Computed values

formula & symmetry & case & method & remark & energy required to interchange two atoms on nearby lattice sites [eV] \\
\hline
GdMg2 & Fd-3m & Gd–Mg exchange defect, charge: 0 & r²SCAN & - & 0.83 \\
TiAl3-type TaNi3 & - & Ni–Ta exchange defect, charge: 0 & r²SCAN & - & 2.78 \\
orthorhombic gadolinium aluminate & - & Al–Gd exchange defect, charge: 0 & r²SCAN & ends as another defect, in which an exchanged atom lies far from the site that it was given & 5.52 \\
In7GaO12 & C2/c & Ga and In on each other's sites, charge: 0 & r²SCAN & - & 0.09 \\
Rb2W3O9(TeO3) & P31c & Te–W exchange defect, charge: 0 & r²SCAN & - & 1.71 \\
MnBO3 & C2/c & B–Mn exchange defect, charge: 0 & r²SCAN+U & ends as another defect, in which an exchanged atom lies far from the site that it was given & 3.08 \\
Ir3Sn7 & Im-3m & Ir–Sn exchange defect, charge: 0 & r²SCAN & - & 3.64 \\
Cd2TeSe & P3m1 & Cd and Te on each other's sites, charge: 0 & r²SCAN+rVV10 & ends as another defect, in which an exchanged atom lies far from the site that it was given & 3.43 \\
CaNi2P2 & I4/mmm & Ca–Ni exchange defect, charge: 0 & r²SCAN & - & 5.34 \\